First-principles data

FeNiPt [Cm, monoclinic]
functional: r2SCAN
energy above the convex hull: 65 meV atom⁻¹
cohesive energy: 5.21 eV atom⁻¹
total DOS at the Fermi energy: 0.70 per eV per atom
unrenormalised electronic heat capacity coefficient: 4.92 mJ/(mol K²)
ρ: 13.35 g/cm^3
ΔEf with SOC: -0.203 eV atom⁻¹

Sc3PtAu2 [P4/mmm, tetragonal]
functional: r2SCAN
energy above the convex hull: 7 meV atom⁻¹
cohesive energy: 5.11 eV atom⁻¹
total DOS at the Fermi energy: 0.57 per eV per atom
unrenormalised electronic heat capacity coefficient: 8.10 mJ/(mol K²)
ρ: 10.65 g/cm^3
ΔEf with SOC: -1.023 eV atom⁻¹